Simulation summary

Calculations on Cd10TiGe4S20 [I-4] with HSE06+D3 yield a cell volume of 1690 Å³ and a number of atoms in the cell of 70.
With PBE0, we obtain for rhombohedral Al31FeO48 [R3] a cell volume (hexagonal axes) of 2042 Å³ and a number of formula units Z of 3.